Computed values

compound & symmetry & case & method & result \\
\hline
LuNi$_{0.5}$V$_{0.5}$O$_{3}$ & Pnma, orthorhombic & random solid solution & r²SCAN+U & mean separation between nearest-neighbor vanadium and oxygen atoms 1.95 Å; mean separation between nearest-neighbor nickel and oxygen atoms 2.06 Å \\
Zn$_{0.133}$Pb$_{0.867}$Te & Fm-3m, cubic & random solid solution & r²SCAN+rVV10 & mean separation between nearest-neighbor lead and tellurium atoms 3.25 Å; mean separation between nearest-neighbor zinc and tellurium atoms 3.13 Å \\